Computed values

We ran DFT-HSE06 on Sr2La2MgTi3O12 in P1 (carriers: electrons) and found that its HSE06 conduction-band effective mass in the light-mass direction is 0.54 mₑ, its assured DOS mass m_d* for electrons from HSE06 is 1.65 mₑ, its n-type Fermi surface complexity factor N_v*K* from HSE06 is 3.3, its assured n-type complexity factor calculated with the HSE06 hybrid functional is 2.6, its min[E_CB2(k) − E_CB1(k)] for k near the CBM (HSE06) is 0.57 eV and its HSE06 minimum same-k energy spacing from the lowest conduction band to the next near the conduction band minimum (up to 5 eV) is 0.57 eV.